{"formula": "Cu6MoO8", "sg": "Pm-3, #200", "xc": "SevenNet-0 (machine-learned potential)", "lowest optical phonon at the zone centre (negative if imaginary) [cm⁻¹]": 80.11}
{"formula": "SrNi2As2", "sg": "I4/mmm, #139", "case": "+3% biaxial strain parallel to (100), zero out-of-plane strain", "xc": "optB88-vdW", "lowest optical phonon at the zone centre (negative if imaginary) [cm⁻¹]": -84.88}
{"formula": "ordered Cs0.25Rb0.25Na0.5Br0.25Cl0.75", "sg": "Cm, #8", "xc": "PET-MAD-S 1.6 (machine-learned potential)", "lowest optical phonon at the zone centre (negative if imaginary) [cm⁻¹]": 48.45}
{"formula": "YPb2BiO6", "sg": "C2/m", "xc": "r²SCAN", "lowest optical phonon at the zone centre (negative if imaginary) [cm⁻¹]": -46.63, "mean electronic relative permittivity": 5.642, "long-wavelength refractive index (mean over directions)": 2.375}
{"formula": "ordered Cd0.75Zn0.25S0.75Te0.25", "sg": "Pm, #6", "xc": "r²SCAN", "lowest optical phonon at the zone centre (negative if imaginary) [cm⁻¹]": 41.99}
{"formula": "Ca3MgCu2", "sg": "P4/mmm, #123", "case": "+1% biaxial strain parallel to (100), zero out-of-plane strain", "xc": "r²SCAN", "lowest optical phonon at the zone centre (negative if imaginary) [cm⁻¹]": 67.93}
{"formula": "boron monosulfide (BS)", "sg": "P-3m1, #164", "xc": "PBEsol+D3(BJ)", "lowest optical phonon at the zone centre (negative if imaginary) [cm⁻¹]": 202.6}
{"formula": "BaPd2Pt2Ag", "sg": "Imm2, #44", "xc": "r²SCAN", "lowest optical phonon at the zone centre (negative if imaginary) [cm⁻¹]": 37.29}